First-principles data

CsF14NO2W2 (#2) | the Bethe-Salpeter equation for an X-ray absorption spectrum (on r²SCAN's bands) | X-ray absorption cross section at the first maximum of the oxygen K edge from the Bethe–Salpeter equation 7.73 Mb